Simulation summary

vdW-DF-cx predicts that ZrICl (P6̄m2) has a volume of the unit cell (6 atoms) of 153.4 Å³.